Computed values

[r²SCAN] Sc8Ni2Pt [C2/m]: E_form = -0.47 eV/atom
[optB86b-vdW] Mn3B4 [Immm]: E_form = -0.42 eV/atom; vs lab value: formation enthalpy = -236.4 kJ/mol (orthorhombic, 298 K)
[r²SCAN] BaGa2O4 [Ama2]: E_form = -2.44 eV/atom
[MS-PBEl] VRu2Zn [P4/mmm] (remark: doubtful: it includes the strain energy of another functional's geometry): E_form = -0.29 eV/atom
[GGA-PBEsol] ordered Zn0.25Cd0.75Se [P-43m]: E_form = -0.59 eV/atom
[HSE06] stannite Cu2ZnGeSe4 [I-42m]: E_form = -0.49 eV/atom
[r2SCAN+U] Mg2CrSbO6 [P21/m]: E_form = -2.37 eV/atom
[r²SCAN] Mn7PtN2 [P4/mmm]: E_form = -0.48 eV/atom